Calculated properties

BaLa3Ti4O12 (No. 1) was studied in r2SCAN+U, where its gravimetric heat capacity at constant volume (298 K) equals 0.431 kJ/(kg K).

A F vacancy defect (v_{F}) in SrSF (No. 64) was studied in DD-RSH-CAM (remark: further charges may be stable), where its (-1/+1) thermodynamic transition level above the valence band edge equals 1.21 eV, its (-1/+1) thermodynamic transition level below the conduction band edge equals 2.69 eV, its (-3/-1) thermodynamic transition level above the valence band edge equals 2.99 eV and its (-3/-1) thermodynamic transition level below the conduction band edge equals 0.92 eV.

Al5Ga3N8 (No. 21) was studied in DFT (PBEsol), where its median optical excitation energy equals 8.305 eV.

Rb2AuBr (No. 166) (in the unit cell of Rb2AuCl) was studied in DFT (PBEsol), where its frequency of the lowest Γ-point optical mode (negative values denote imaginary frequencies) equals 53.77 cm⁻¹, its average ε∞ equals 3.354, its long-wavelength index of refraction (isotropic average) equals 1.831 and its optical birefringence (extraordinary minus ordinary) equals -0.041.

BaLaMnNbO6 (No. 1) was studied in r2SCAN+U and HSE06, where its ν of the strongest IR band equals 320 cm⁻¹, its intensity of the strongest IR band equals 1382 km/mol, its total infrared absorption intensity equals 11277 km/mol and its max. polar LO freq. equals 740 cm⁻¹.

Within GW (G₀W₀@r2SCAN), TlLaSe2 (No. 166) (start: r²SCAN) is found to have a calculated energy band gap of 2.42 eV.

Within CAM-B3LYP, MgCdZn2SeS3 (No. 8) is found to have a bulk modulus of 66 GPa.

Within DFT (r2SCAN), Tb2CuGe6 (No. 38) is found to have a shortest Cu–Ge bond length of 2.31 Å, a closest Ge–Ge contact distance of 2.46 Å and a shortest Tb–Ge bond length of 2.99 Å.

SrGa2Si2O8 (No. 15) was studied in DFT (r2SCAN), where its √⟨u_a²⟩ of Sr at 298 K equals 0.115 Å, its RMS atomic displacement (Sr, b axis, 298 K) equals 0.132 Å, its √⟨u_c²⟩ of Sr at 298 K equals 0.092 Å, its √⟨u_a²⟩ of Ga at 298 K equals 0.081 Å, its RMS atomic displacement (Ga, b axis, 298 K) equals 0.088 Å and its √⟨u_c²⟩ of Ga at 298 K equals 0.083 Å.

CuC2O2N2H10Cl2 (No. 2) was studied in r2SCAN+rVV10, where its n(N 2p) per atom summed over filled states equals 3.5, its centre of gravity of the occupied N 2p states with respect to the top of the valence band equals -6.33 eV, its n(H 1s) per atom summed over filled states equals 0.5, its centre of gravity of the occupied H 1s states with respect to the top of the valence band equals -5.64 eV, its n(Cu 3d) per atom summed over filled states equals 9.3 and its centre of gravity of the occupied Cu 3d states with respect to the top of the valence band equals -2.13 eV.

Within DFT (LDA), Ag5Pb2O6 (No. 162) is found to have a density of electronic states g(E) within roughly 0.4 eV on either side of the Fermi level of 0.117 states/eV per atom.

RuPtP (No. 216) was studied in MS0, where its volume per atom equals 14.2 Å3/atom.